crystal, symmetry, theory, result
tetragonal Np-Rh-In compound NpRhIn₅, P4/mmm, r²SCAN, cell volume 162.2 Å³; number of atoms in the cell 7
rhombohedral cobalt manganese indium oxide CoMnIn₂O₆, R3, r2SCAN+U, "unit cell volume (hexagonal axes, Z = 3) 332.1 Å³"
Heusler SnPd₂Y, -, r²SCAN, conventional cell volume 308.3 Å³; number of formula units Z 4
trigonal GaIn₅As₄Sb₂, P3m1, SG4, volume of the unit cell 351.1 Å³; number of atoms in the cell 12
tetragonal palladium indium telluride PdIn₂Te₄, I4/m, r²SCAN, cell volume (Z = 2) 470.1 Å³
trigonal Ni-Au-Sn-Bi compound NiAuSn₂Bi₄, P3, r2SCAN+rVV10, unit cell volume (64 atoms) 1800 Å³
Ba6SeS4, C2/m, r²SCAN, conventional cell volume (Z = 2) 813.5 Å³
TaNb2WSe8, Imm2, vdW-DF-cx, unit-cell volume 497.5 Å³; number of atoms in the cell 24; volume per atom 20.73 Å³
BaPtZn, P63/mmc, SevenNet-l3i5 (machine-learned potential), unit cell volume (Z = 2) 159.9 Å³
α-antimony(III) telluride, -, HSE06+D3(BJ), "unit cell volume (hexagonal axes, 15 atoms) 454.2 Å³"
trigonal indium carbide In₈C, P3̄m1, r²SCAN, cell volume V 1884 Å³; number of atoms in the cell 72; volume per atom 26.16 Å³
orthorhombic In₃P₂Sb, C222₁, PBE+D3(BJ), volume of the conventional unit cell 687.3 Å³; number of atoms in the cell 24
RuNiCu, Fmm2, GGA-PBE, volume of the unit cell (12 atoms) 151.0 Å³; volume per atom 12.58 Å³
orthorhombic hafnium vanadium titanium nitride HfVTi₂N₄, Cmmm, TM, unit-cell volume (16 atoms) 157.3 Å³
trigonal magnesium zinc selenide MgZnSe₂, P3m1, r²SCAN, cell volume 97.97 Å³; number of formula units Z 1; volume per atom 24.49 Å³
In2Ga5P5Sb2, R3m, GGA-PBEsol, "volume of the unit cell (hexagonal axes, 42 atoms) 1005 Å³"
monoclinic AlHgICl₄, C2/m, r2SCAN+rVV10, unit cell volume (Z = 4) 1009 Å³; volume per atom 36.05 Å³
orthorhombic vanadium niobium carbide VNbC₂, Pmm2, HSE06, unit cell volume (Z = 1) 40.91 Å³; volume per atom 10.23 Å³
orthorhombic bismuth indate, Pnma, LDA, cell volume (Z = 4) 270.1 Å³
triclinic cesium cobalt palladium fluoride Cs₂CoPd₃F₁₂, P1̄, r2SCAN+U, unit-cell volume (18 atoms) 304.4 Å³; volume per atom 16.91 Å³
cubic V₁₂GeAs₃, Fm3̄, GGA-PBEsol, cell volume V 828.2 Å³; number of formula units Z 4
rhombohedral palladium aluminum silicide PdAl₄Si, R3̄m, r²SCAN, "cell volume (hexagonal axes, 18 atoms) 314.5 Å³"
O3-VLiO₂, -, r2SCANh, "cell volume (hexagonal axes, Z = 3) 106.1 Å³"
rhombohedral molybdenum gold carbide Mo₂AuC, R3m, r²SCAN, "cell volume (hexagonal axes, 12 atoms) 166.0 Å³"